Computed values

At the HSE06 level, PtLi2In (No. 123) shows a density of states within about 0.2 eV of the Fermi level of 0.311 states/eV per atom and a mean Fermi velocity of 8.885 10⁵ m/s.
At the HSE06 level, a (110)-oriented surface of Y2CuGa (No. 225) (7.4-Å-thick slab) shows a density of states within about 0.2 eV of the Fermi level of 0.527 states/eV per atom.